DFT results

[r2SCAN+rVV10] Cs3Mg2Cl7 (space group I4/mmm): average QTAIM atomic volume of Cs = 35.8 Å³, average QTAIM atomic volume of Mg = 5.6 Å³, average QTAIM atomic volume of Cl = 31.1 Å³
[r2SCAN] Ca2IrZn (space group Amm2): C11 = 90.7 GPa, C12 = 28.2 GPa, C13 = 40.9 GPa, C22 = 74.7 GPa, C23 = 34.3 GPa, C33 = 84.5 GPa
[r2SCAN] Sr2Ca3SF8 (space group P-3m1): net magnetization = 0.00 μ_B/atom
[r2SCAN] Sc5Ru6Si (space group Immm), 99Ru Mössbauer parameters: average isomer shift relative to Ru metal = -0.23 mm/s
[HSE06 with spin–orbit coupling] Hg0.375Mg0.625S/Zn0.5625Cd0.4375S on GaAs(001): Ec(Zn0.5625Cd0.4375S) - Ec(Hg0.375Mg0.625S) = 0.347 eV, Ev(Hg0.375Mg0.625S) - Ev(Zn0.5625Cd0.4375S) = -0.113 eV, calculated band gap Eg of Hg0.375Mg0.625S = 2.363 eV, calculated band gap Eg of Zn0.5625Cd0.4375S = 2.596 eV
[r2SCAN+U] BaFe(PO4)2 (space group C2/m): ωp = 1.02 eV, rms Fermi velocity ⟨v_F²⟩^(1/2) = 1.50 ×10⁵ m/s, product of electrical resistivity ρ and carrier mean free path λ = 74.9 ×10⁻¹⁶ Ω m², minimum plasma energy ħω_p = 0.36 eV, largest intraband plasma frequency = 1.24 eV, ρλ along the most favorable axis = 52.6 ×10⁻¹⁶ Ω m²
[a dielectric-dependent hybrid with spin–orbit coupling] β-Al0.5Ga1.5O3/β-Al0.75In0.25GaO3 interface, pseudomorphic on β-Ga2O3(001): Ec(β-Al0.75In0.25GaO3) - Ec(β-Al0.5Ga1.5O3) = 0.052 eV, calculated band gap Eg of β-Al0.5Ga1.5O3 = 5.391 eV, calculated band gap Eg of β-Al0.75In0.25GaO3 = 5.496 eV
[r2SCAN] Ti3Rh2Cu (space group P4/mmm): ωp = 3.51 eV, rms Fermi velocity ⟨v_F²⟩^(1/2) = 3.01 ×10⁵ m/s, product of electrical resistivity ρ and carrier mean free path λ = 12.8 ×10⁻¹⁶ Ω m², minimum plasma energy ħω_p = 1.68 eV, largest intraband plasma frequency = 4.13 eV, ρλ along the most favorable axis = 9.22 ×10⁻¹⁶ Ω m²
[r2SCAN+rVV10] NaPuI4 (space group C2/m): atomic volume = 40.8 Å³ per atom
[r2SCAN] yttrium orthoscandate (space group Imma), yttrium 3d core state, reference: yttrium, in space group 194: binding energy with respect to the top of the valence band = 155.65 eV, XPS chemical shift = -0.15 eV, core-level binding energy shift due to initial-state effects = -2.35 eV, final-state part of the XPS binding energy shift = 2.21 eV
[r2SCAN] Zr3In3Al2 (space group P-62m): bare intraband plasma frequency ħω_p = 2.83 eV, smallest principal Drude plasma energy ħω_p = 1.39 eV, lowest volume plasmon energy Ep = 14.61 eV, opaque-surface solar absorptance α_sol = 47 %, T_vis of a 10 nm film = 21 %, spectral width of the hyperbolic regime = 0.00 eV
[r2SCAN+rVV10] Ag2GeO3 (010) (P212121)/Si2N2O (110) (Cmc21) interface: ideal work of separation (W_sep) = 3.01 J/m2, shortest film–substrate distance = 1.63 Å, interface dipole = -0.45 eV
[r2SCAN] ZnB2S4O16 (space group P21/c): ΔHf = -1.61 eV atom⁻¹
[r2SCAN] Hf3Co2Cu (space group Cmmm): density of states at the Fermi level with spin-orbit coupling = 0.46 per eV per atom, cohesive energy including spin-orbit coupling = 5.51 eV atom⁻¹
[r2SCAN] Ba2Cu3InGe4 (space group P-4m2): bare intraband plasma frequency ħω_p = 4.01 eV, smallest principal Drude plasma energy ħω_p = 2.38 eV, lowest volume plasmon energy Ep = 12.28 eV, opaque-surface solar absorptance α_sol = 46 %, T_vis of a 10 nm film = 31 %, spectral width of the hyperbolic regime = 0.00 eV
[HSE06] Tl2AgMnCl6 (space group I4/m): maximum absolute local magnetic moment on Mn (atomic-sphere integration) = 4.14 μB, maximum absolute local magnetic moment on Ag (atomic-sphere integration) = 0.19 μB
[PBEsol] MnNi5 (space group Imm2) (remark: not the ground state): atomic volume = 10.6 Å³ per atom
[Boltzmann equation in r2SCAN, with O's mass set to 107.9] silver sesquioxide (space group Fdd2), temperature: 300, mass of: O, mass: 107.9: Tr(κph)/3 at room temperature from the phonon Boltzmann equation at the r2SCAN level, with one atomic species assigned a different mass = 8.10 W/m-K, maximum directional κL at room temperature from the r2SCAN phonon Boltzmann transport equation with one element's mass modified = 9.83 W/m-K, κ_lat along the lowest-conductivity axis (T = 300 K, BTE, r²SCAN, mass of one atomic species changed) = 5.13 W/m-K, ratio of maximum to minimum directional lattice thermal conductivity at room temperature from the Boltzmann transport equation with r2SCAN and an altered atomic mass for one element = 1.92, isotopically pure average lattice thermal conductivity at room temperature (r2SCAN, BTE, one element's mass changed) = 8.12 W/m-K, mean relative phonon linewidth at room temperature (BTE, r2SCAN, one element's mass changed) = 0.70 %
[r2SCAN] Mg6RhAg5 (space group Immm): ΔHf = -0.26 eV atom⁻¹
[HSE06] (001) Sc2GeO5 surface (space group C2/c), terminated by a half layer of O, with GeO, Sc, a half layer of O and O beneath, from the bulk band edges: surface electron affinity = 2.74 eV
[r2SCAN] AlSnO3 (space group P-31m): ∂Eg/∂p = 85.2 meV/GPa, calculated band gap volume deformation potential = -9.70 eV, calculated volume deformation potential of the minimum direct band gap = -9.70 eV, bulk modulus of elasticity = 114 GPa
[r2SCAN+rVV10] 2D heterostructure Bi2Te2S/ZrS3: binding energy Eb = 15.13 meV/Å², interlayer distance = 3.533 Å
[r2SCAN] Ti2GeWN6 (space group P21/m): ρ_calc = 5.88 g/cm³, E_coh per atom = 5.96 eV atom⁻¹, total DOS at the Fermi energy = 0.13 per eV per atom
[r2SCAN] Sr4Au5Ge2 (space group P2/m): L* = 76, CIELAB a* = 1, CIELAB yellow-blue coordinate b* = 5, chroma in the CIE L*a*b* colour space = 5
[r2SCAN] Mn7(PO4)6 (space group P-1): maximum local magnetic moment = 4.26 μB, net magnetization = 0.00 T, energy advantage of parallel spin alignment over the best alternative arrangement = -4 meV per magnetic atom
[r2SCAN] elemental silicon-I, N-Ni pair (N(Si)–Ni(i)) (remark: the host may rearrange around N_Si–Ni_i(-1)): binding energy for N(Si)^- + Ni(i)^0 -> (N(Si)-Ni(i))^- (positive means attraction) = 0.95 eV
[r2SCAN] Ta8Nb3W2 (space group P-1): ωp = 5.34 eV, rms Fermi velocity ⟨v_F²⟩^(1/2) = 4.31 ×10⁵ m/s, product of electrical resistivity ρ and carrier mean free path λ = 8.04 ×10⁻¹⁶ Ω m², minimum plasma energy ħω_p = 5.05 eV, largest intraband plasma frequency = 5.71 eV, ρλ along the most favorable axis = 6.99 ×10⁻¹⁶ Ω m²
[r2SCAN] LuAg5 (space group C2/m): DOS within ~0.4 eV of EF = 0.383 states/eV per atom
[r2SCAN+rVV10] K2AgGeBr6 (space group P21/c): average Bader charge of K = 0.86 e, average Bader charge of Ag = 0.57 e, average Bader charge of Ge = 1.13 e, average Bader charge of Br = -0.57 e
[r2SCAN with spin–orbit coupling] Ca4Bi6O13 (space group Amm2), CB electrons: thermopower S with 1e+18 carriers/cm³ at 900 K = -641 μV/K, thermopower S with 1e+19 carriers/cm³ at 900 K = -442 μV/K, thermopower S with 1e+20 carriers/cm³ at 900 K = -244 μV/K, thermopower S with 1e+21 carriers/cm³ at 900 K = -58 μV/K
[r2SCAN+rVV10] C9H7NO4Zn (space group C2/c), small hole polaron: trapping energy E_trap = 0.59 eV, level energy relative to the VBM (E − E_VBM) = 1.54 eV, distortion energy E_dist = 0.95 eV, hopping barrier = 0.14 eV
[rMS-RPBEl] PdNi4 (space group C2/m): net magnetization = 0.64 μ_B/atom